Formula; Space group; Method; Result
Ga3Sn5; Pmmm; LDA; cell volume (8 atoms) 184.2 Å³
Ta3Pd2; I4/mmm; PBEsol; cell volume (Z = 2) 163.7 Å³
Mg3Ni2Fe7O15F; R3m; r2SCAN; cell volume (hexagonal axes, 84 atoms) 895.4 Å³
Rh2HfIn; Fm-3m; r2SCAN; "cell volume (Z = 4) 267.0 Å³; volume per atom 16.69 Å³"
PbSnSSe; P21/m; HSE06; cell volume (Z = 2) 221.9 Å³
HfMn3Co3Ru; R-3m; r2SCAN; cell volume (hexagonal axes, 24 atoms) 315.6 Å³
PdCuAl2; P4/mmm; r2SCAN; "cell volume 54.40 Å³; number of formula units Z 1"
C11b Cr2Al; I4/mmm; PBEsol; "cell volume (Z = 2) 73.17 Å³; volume per atom 12.20 Å³"